r2SCAN+rVV10 and r2SCAN run on SrCa2BiN (space group P4/mmm) finished: mean longitudinal optical phonon energy = 34 meV